Calculated properties

| Compound | Space group | System | Method | Remark | Result |
|---|---|---|---|---|---|
| La$_{2}$Co$_{3}$RuAs$_{4}$ | P$\bar{4}$m2 | - | r2SCAN | - | states at the Fermi level 0.52 per eV per atom |
| BaYO₆I | P312, trigonal | - | PBEsol+U | - | hole mass (harmonic mean over directions) 1.473 m_e |
| In6WO12 | R-3 | Cl on O's site, site 18f at 0.02 0.18 0.88, in the growth that favours it most | r²SCAN with HSE06 band edges | further charges may be stable | formation energy with Fermi level at valence band top (charge +1) -1.29 eV; formation energy with Fermi level at valence band top (charge 0) 2.22 eV |
| NbS | P3m1 | - | HSEsol | - | density of states within about 0.4 eV of the Fermi level 0.466 states/eV per atom |
| LiSrGe$_{2}$ | Pnma | - | r2SCAN | - | interband ε2 (3 eV) 13; interband ε2 (5 eV) 7.5 |
| Ba2AuBi | Fm-3m | (111) surface | r2SCAN | - | surface energy 0.42 J/m2 |
| Sc$_{4}$Ni$_{2}$CuGa | R$\bar{3}$m | - | r2SCAN | - | plasma frequency 4.16 eV; rms Fermi velocity 4.36 ×10⁵ m/s; resistivity times mean free path 12.8 ×10⁻¹⁶ Ω m²; lowest plasma frequency 4.08 eV; highest plasma frequency 4.20 eV; resistivity times mean free path along best axis 12.6 ×10⁻¹⁶ Ω m² |
| Mg$_{2}$CdHgTe$_{4}$ | P3m1 | ε$_{biax}$ = +2% in the (0001) plane | PBEsol | - | lowest optical phonon at the zone centre (negative if imaginary) 21.41 cm⁻¹ |
| tetragonal Mn$_{3}$Ge | I4/mmm | - | r2SCAN | - | field gradient Vzz (Ge) -1.45 ×10²¹ V/m²; field gradient's asymmetry (Ge) 0.00; quadrupole coupling size (Ge) 6.89 MHz; highest NQR line (Ge) 1.15 MHz |
| Al$_{3}$NAs$_{2}$ | I$\bar{4}$m2 | - | evGW0@r²SCAN | - | calculated smallest direct gap 1.227 eV |
| ScNb$_{0.25}$Ta$_{0.75}$O$_{4}$ | P2/c | configurationally random alloy | HSE06 | - | gaps to the conduction edge at other points (near k = (0.44, 0, 0.47)) 5.51 eV; gaps to the conduction edge at other points (near k = (0.33, 0, 0.37)) 5.57 eV; gaps to the conduction edge at other points (near k = (0.49, 0.5, 0.25)) 5.62 eV; gaps to the conduction edge at other points (near k = (0, 0.5, 0.33)) 5.63 eV; gaps to the conduction edge at other points (near k = (0.07, 0, −0.35)) 5.67 eV; gaps to the conduction edge at other points (near k = (0.37, 0, 0.05)) 5.70 eV |
| Cu3VTe3Se | R3m | - | r2SCAN | - | calculated least direct gap 1.08 eV; calculated band gap with spin-orbit coupling 0.61 eV |
| Bi$_{3}$(TeO$_{6}$)(BO$_{3}$) | P6$_{3}$ | tellurium antisite on the bismuth site, at the defect's most favorable μ limit | r²SCAN with HSE06 band edges | - | formation energy with Fermi level in mid gap 0.68 eV |
| MgTi4GaN2 | P-6m2 | - | r2SCAN | - | electrons per atom (filled shells, N 2p) 4.1; band centre from the Fermi level (filled shells, N 2p) -5.59 eV |
| P3$_{1}$21 Te(10$\bar{1}$0)/Pm$\bar{3}$m CsBr(110) | - | - | r²SCAN+rVV10 | - | work of separation 0.300 J/m²; shortest distance across 3.47 Å; interface dipole 0.545 eV |
| Sc$_{4}$Si$_{3}$GeO$_{14}$ | R$\bar{3}$m | - | G0W0+BSE | - | binding energy of the lowest direct exciton 0.878 eV; energy of the lowest bright exciton 5.420 eV; reflectance at 589 nm 10.78 %; refractive index at 589 nm 1.978 |
| Co5Ni6Ir | Immm | - | r2SCAN | - | states at the Fermi level per eV per atom of its element (Co 3d) 0.66; states at the Fermi level per eV per atom of its element (Ni 3d) 0.45; states at the Fermi level per eV per atom of its element (Ir 5d) 0.56 |
| YP$_{5}$ | P2$_{1}$/m | germanium-for-phosphorus substitution, 4f site at (0.38, 0.59, 0.05), at the chemical potential limit giving the lowest defect formation energy | r²SCAN with HSE06 band edges | - | formation energy with Fermi level in mid gap 1.27 eV |
| SmTlS$_{2}$ | R$\bar{3}$m | - | r2SCAN | - | largest spin moment on one atom 5.019 μB |
| AlTi3N4 | Pm-3m | - | r2SCAN | - | shear modulus 201 GPa; Young's modulus 489 GPa |
| Ca$_{4}$Ag$_{3}$Au | Pmm2 | - | r2SCAN | - | electrons per atom (filled shells, Ag 4d) 9.9; band centre from the Fermi level (filled shells, Ag 4d) -5.17 eV; electrons per atom (filled shells, Au 5d) 9.9; band centre from the Fermi level (filled shells, Au 5d) -4.75 eV |
| Y5HgSe4 | I4/m | - | r²SCAN+rVV10 | - | width of hyperbolic range 0.00 eV; mean interband ε2 from 800 to 2500 nm 24 |
| Ti$_{3}$VC$_{2}$ | R$\bar{3}$m | - | r2SCAN | - | density of states within about 0.4 eV of the Fermi level 0.664 states/eV per atom |
| Zr2CoGe | P21/m | - | PBEsol | - | lowest optical phonon at the zone centre (negative if imaginary) 94.66 cm⁻¹ |